Formula	Symmetry	Theory	Remark	Result
cubic Lu3InO6	Ia-3	DFT (r2SCAN)	-	net magnetic moment 0.00 μB per formula unit
hexagonal manganese monoselenide (MnSe)	P63/mmc	revPBE	not the ground state	magnetic moment 3.94 μB/formula unit
rhombohedral Ag5I4Cl	R3m	DFT (r2SCAN)	-	magnetic moment 0.00 μB/formula unit
cubic gadolinium monotelluride (GdTe)	Fm-3m	DFT (r2SCAN)	-	total magnetic moment 0.00 μB/formula unit
orthorhombic HfSBr	Pmmn	rev-vdW-DF2	-	magnetic moment per formula unit 0.00 μB
monoclinic MgMoO4·H2O	C2/c	DFT (r2SCAN)	-	net magnetic moment per formula unit 0.00 μB
inverse trirutile Mn2TeO6	P42/mnm	r2SCAN+U	-	magnetic moment 0.00 μB per formula unit
Cs2Cd2W3O12	P3	DFT (r2SCAN)	-	total spin moment 0.00 μB per formula unit
monoclinic Co3OF5	P21	r2SCAN+U	-	total spin moment 0.00 μB/formula unit
tetragonal Y2V2O3S2	I4/mmm	r2SCANh	-	magnetic moment 0.00 μB/formula unit
hexagonal PaIr3B2	P6/mmm	DFT (r2SCAN)	the magnetic order is undecided	net magnetic moment 0.88 μB/formula unit
tetragonal NaBiTe2	I41/amd	DFT (r2SCAN)	-	magnetic moment per formula unit 0.00 μB
cubic TiCo4Pt	F-43m	rev-vdW-DF2	-	total spin moment 5.39 μB/formula unit
monoclinic CuC2N2S2	C2/m	PBEsol+SOC	another spin order may be lower	magnetic moment 0.99 μB per formula unit
orthorhombic VNbO4	Imm2	LAK	another spin order may be lower	magnetic moment per formula unit 2.00 μB
hexagonal MnAlB4	P6/mmm	DFT (r2SCAN)	-	magnetic moment 0.00 μB per formula unit
rhombohedral Nb4C2SeCl2	R3m	optB86b-vdW	-	net magnetic moment 0.00 μB per formula unit
hexagonal Eu6CdIn	P-6m2	DFT (r2SCAN)	another spin order may be lower	total magnetic moment per formula unit 45.82 μB
rhombohedral NiSc2HfO6	R3	r2SCAN+U	the magnetic order is undecided	net moment 2.0 μB/formula unit
tetragonal Co2NiSn	P4/mmm	DFT (PBEsol)	another spin order may be lower	total magnetic moment 2.12 μB per formula unit
monoclinic CuGaAl2O5	P21/m	DFT (r2SCAN)	-	total magnetic moment 0.00 μB per formula unit
tetragonal Mo4IrCoSi2	P-4m2	DFT (PBEsol)	another spin order may be lower	total spin moment per formula unit 1.19 μB
monoclinic Ni2Co(PO4)2	P21	r2SCAN+U	-	total spin moment 0.00 μB/formula unit
VWNi2B2	Pmn21	DFT (r2SCAN)	-	magnetic moment 0.00 μB/formula unit
hexagonal TiMnP	P-62m	DFT (r2SCAN)	-	magnetic moment per formula unit 0.58 μB
monoclinic KPt2InS6	C2/m	DFT (r2SCAN)	-	total spin moment 0.00 μB/formula unit
trigonal potassium tetratitanate (K2Ti4O9)	P-3c1	r2SCAN+rVV10	-	magnetic moment per formula unit 0.00 μB
Heusler MnNi2Sb	Fm-3m	DFT (LDA)	-	magnetic moment 3.88 μB/formula unit
CrPtGa	P3m1	MS2	another spin order may be lower	net magnetic moment per formula unit 3.88 μB
triclinic VPd5Pt5	P1	DFT (r2SCAN)	-	magnetic moment 0.02 μB per formula unit
orthorhombic FeCoNi3	Cmcm	DFT (r2SCAN)	-	net magnetic moment per formula unit 6.93 μB
trigonal TaCrSiC3	P3m1	TM	another spin order may be lower	magnetic moment per formula unit 1.48 μB